CuGeAsTe (space group R3m), temperature: 300 | HSE06 | proportion of heat-carrying phonon scattering due to 4-phonon interactions at room temperature (Peierls-Boltzmann equation, HSE06 hybrid functional): 12.0 % | cutoff MFP giving half of the total lattice thermal conductivity at room temperature by the BTE with the HSE06 hybrid functional: 60.2 nm